Task: estimate the DFT-HSE06 result for TlZnAsO4 (space group P21, No. 4).
Answer: magnetic moment per formula unit 0.00 μB

Q: What does DFT-r2SCAN give for W2Fe5Al3 (space group R-3m, No. 166)?
A: The magnetic moment per formula unit is 1.26 μB.

Task: estimate the DFT-r2SCAN result for Fe5Sn (space group C2/m).
Answer: magnetic moment per formula unit 12.98 μB

Task: estimate the r²SCANh result for CsYO2 (space group P63/mmc, No. 194).
Answer: magnetic moment per formula unit 0.00 μB

Task: estimate the DFT-r2SCAN result for CoIn2AlO6 (space group Amm2, No. 38) (remark: the magnetic order is undecided).
Answer: magnetic moment per formula unit 0.00 μB

Task: estimate the DFT-r2SCAN result for Be2GeSiP4 (space group I-4, No. 82).
Answer: magnetic moment per formula unit 0.00 μB

Task: estimate the r²SCAN+rVV10 result for Li5InTe3 (space group P-3m1, No. 164).
Answer: magnetic moment per formula unit 0.00 μB

Q: What does DFT-r2SCAN give for HfCd (space group Pm-3m, No. 221)?
A: The magnetic moment per formula unit is 0.00 μB.